DFT results

AMSET without the carriers' screening of phonons (r²SCAN's bands fitted to HSE06's, with spin-orbit coupling) predicts that SrCu2GeS4 (I-42m, #121) has a μe (AMSET, 600 K) of 27 cm² V⁻¹ s⁻¹, a (S²σ)_max (n-type, T = 600 K, AMSET) of 5.2 μW/(cm K²), a Seebeck coefficient calculated with AMSET at 600 K and an electron concentration of 10¹⁹ cm⁻³ of -291 uV/K, a maximum n-type thermoelectric figure of merit at 600 K for an assumed κL of 0.24, an electron drift mobility along the second-best axis at T = 600 K from AMSET of 27 cm² V⁻¹ s⁻¹ and a 1/τ_POP (electrons, pure crystal, 600 K) of 134.9 per ps.
AMSET without the carriers' screening of phonons (r²SCAN's bands fitted to HSE06's, with spin-orbit coupling) gives Zn2SiTe4 (I-4, #82) (temperature: 600, bands: hse06, carriers: electrons, doping: 19) a μe (AMSET, 600 K) of 68 cm² V⁻¹ s⁻¹, an electron drift mobility along the second-best axis at T = 600 K from AMSET of 64 cm² V⁻¹ s⁻¹, a POP share of the total electron scattering rate at 600 K (pure crystal) of 91 %, a 1/τ_POP (electrons, pure crystal, 600 K) of 64.5 per ps, an electron drift mobility μ computed using AMSET at a carrier density of 10¹⁹ cm⁻³ and 600 K of 54 cm² V⁻¹ s⁻¹ and an electrical conductivity σ calculated with AMSET for 10¹⁹ cm⁻³ electron doping at 600 K of 87 S/cm.
AMSET without the carriers' screening of phonons (r²SCAN's bands fitted to HSE06's, with spin-orbit coupling) predicts that KTlIn2Te4 (I422, #97) (temperature: 600, bands: hse06, carriers: electrons, doping: 19) has a μe (AMSET, 600 K) of 23 cm² V⁻¹ s⁻¹, an electron drift mobility along the second-best axis at T = 600 K from AMSET of 15 cm² V⁻¹ s⁻¹, a POP share of the total electron scattering rate at 600 K (pure crystal) of 97 %, a 1/τ_POP (electrons, pure crystal, 600 K) of 225.4 per ps, an electron drift mobility μ computed using AMSET at a carrier density of 10¹⁹ cm⁻³ and 600 K of 22 cm² V⁻¹ s⁻¹ and an electrical conductivity σ calculated with AMSET for 10¹⁹ cm⁻³ electron doping at 600 K of 35 S/cm.